First-principles data

[PBEsol+DMFT] tetragonal V4Au (space group I4/m): Sommerfeld coefficient = 18.450 mJ/(mol K²)
[PBEsol+DMFT] Nb4Ir (space group I4/m): Sommerfeld coefficient = 7.370 mJ/(mol K²)
[PBEsol+DMFT] monoclinic CoCu2 (space group P2/m): Sommerfeld coefficient = 41.76 mJ/(mol K²)
[PBEsol+DMFT] monoclinic TaMo2S4 (space group C2/m): Sommerfeld coefficient = 5.166 mJ/(mol K²)
[PBEsol+DMFT] cubic CoNi5S8 (space group F-43m): Sommerfeld coefficient = 23.48 mJ/(mol K²)
[PBEsol+DMFT] trigonal Ta4W2Mo3 (space group P-3m1): Sommerfeld coefficient = 11.313 mJ/(mol K²)
[PBEsol+DMFT] monoclinic SrPdAuSiGe (space group C2): Sommerfeld coefficient = 4.965 mJ/(mol K²)
[PBEsol+DMFT] CoIn4 (space group Pm-3m): Sommerfeld coefficient = 6.150 mJ/(mol K²)
[PBEsol+DMFT] trigonal TiPtS3Te (space group P3m1): Sommerfeld coefficient = 4.806 mJ/(mol K²)
[PBEsol+DMFT] cubic Ti6PtIn (space group Pm-3), under 1.5 GPa: Sommerfeld coefficient = 28.840 mJ/(mol K²)
[PBEsol+DMFT] D019 MoIr3: Sommerfeld coefficient = 6.244 mJ/(mol K²)
[PBEsol+DMFT] tetragonal BaWNiAs2 (space group I-4m2): Sommerfeld coefficient = 9.770 mJ/(mol K²)
[PBEsol+DMFT] orthorhombic RuRhCo6 (space group Pmm2): Sommerfeld coefficient = 96.00 mJ/(mol K²)
[PBEsol+DMFT] trigonal ScTaNb (space group P3m1): Sommerfeld coefficient = 9.939 mJ/(mol K²)
[PBEsol+DMFT] Ti4TaFe5 (space group P4/mmm), (110) surface, 4.2 Å film: Sommerfeld coefficient = 40.32 mJ/(mol K²)
[PBEsol+DMFT] cubic IrRhZnGa (space group F-43m), -3% (110) biaxial strain: Sommerfeld coefficient = 2.376 mJ/(mol K²)